{"compound": "TbPdTl", "space_group": "P-62m", "method": "DFT (r2SCAN)", "terbium 5d occupation number per atom": 2.0, "occupied Tb 5d band center relative to the Fermi level [eV]": -2.34, "palladium 4d occupation number per atom": 9.3, "occupied Pd 4d band center relative to the Fermi level [eV]": -3.22, "thallium 6s occupation number per atom": 1.3, "occupied Tl 6s band center relative to the Fermi level [eV]": -7.01}
{"compound": "HgIrF6", "space_group": "R-3", "method": "r2SCAN+rVV10", "ΔEf [eV/atom]": -1.66}
{"compound": "Cs2PtCl2Br2", "space_group": "Pmm2", "system": "-3% biaxial strain in the (001) plane", "method": "TPSS", "theoretical VBM–CBM gap [eV]": 1.98}
{"compound": "Fm-3m TbAs(100) on F-43m GaN(110)", "method": "r2SCAN+rVV10", "remark": "this method failed a lab check: work of separation", "work of separation W_sep [J/m2]": 1.01}
{"compound": "Ba2Bi2O2Se3", "space_group": "C2/m", "method": "r2SCAN+rVV10", "averaged Ba self-IFC [N/m]": 91, "averaged Bi self-IFC [N/m]": 149, "averaged O self-IFC [N/m]": 134, "averaged Se self-IFC [N/m]": 64}
{"compound": "HfZr5N3", "space_group": "Cmmm", "method": "DFT (r2SCAN)", "theoretical Eg^SOC [eV]": 0.00}
{"compound": "La3B2N4", "space_group": "Immm", "method": "DFT (r2SCAN)", "product of resistivity and electron mean free path along the least favourable axis [×10⁻¹⁶ Ω m²]": 76.9}
{"compound": "CaCdF4", "space_group": "P-3m1", "method": "DFT (r2SCAN)", "ΔEf [eV/atom]": -3.38}
{"compound": "URe2", "space_group": "Cmcm", "method": "DFT (r2SCAN)", "remark": "metallic, and in good metals electrons carry most of the heat", "B/G ratio": 6.50, "speed of sound (longitudinal) [km s⁻¹]": 3.54, "transverse acoustic velocity [km s⁻¹]": 1.27, "average sound velocity [km s⁻¹]": 1.44, "Debye temperature TD [K]": 163, "lower limit of lattice thermal conductivity [W m⁻¹ K⁻¹]": 0.49}
{"compound": "YSc5As6", "space_group": "C2/m", "method": "DFT (r2SCAN)", "Im ε_inter at ħω = 0.5 eV": 3.0, "Im ε_inter at ħω = 0.75 eV": 0.51, "Im ε_inter at ħω = 1 eV": 3.1, "Im ε_inter at ħω = 1.25 eV": 16, "Im ε_inter at ħω = 1.5 eV": 16, "Im ε_inter at ħω = 2 eV": 14}
{"compound": "LiSr2BiO", "space_group": "P4/mmm", "method": "SG4", "elastic tensor component C44 [GPa]": 45.40, "ν (Hill average)": 0.193, "polycrystalline longitudinal elastic wave velocity vl [km s⁻¹]": 4.104, "polycrystalline shear wave velocity [km s⁻¹]": 2.532, "Debye temperature (elastic) [K]": 290.4}
{"compound": "Sr3Co2Ni4P6", "space_group": "Immm", "method": "DFT (r2SCAN)", "atomic volume [A^3/atom]": 16.7}
{"compound": "InGaSb2Se2Te4", "space_group": "Pm", "method": "SevenNet-l3i5 (machine-learned potential)", "remark": "doubtful: it includes the strain energy of another functional's geometry", "ΔEf [eV/atom]": -0.24}
{"compound": "AcInTe2", "space_group": "R-3m", "method": "r2SCAN+rVV10", "CBM effective mass [m_0]": 0.52}
{"compound": "Cs6AuCl5", "space_group": "C2/m", "method": "hybrid DFT (HSE06)", "theoretical direct band gap [eV]": 4.46, "theoretical Eg^SOC [eV]": 4.36, "theoretical minimum direct band gap with spin-orbit coupling [eV]": 4.37}
{"compound": "KPtIr2O6", "space_group": "Cmmm", "method": "DFT (PBEsol)", "theoretical VBM–CBM gap [eV]": 0.00}